Calculated properties

* Sb2SiS6 (P-1): r2SCAN+rVV10 unit cell volume 460.4 Å³, number of formula units Z 2
* SSe2Zn3 (I-4m2): DFT-PBEsol unit cell volume (12 atoms) 255.2 Å³, volume per atom 21.27 Å³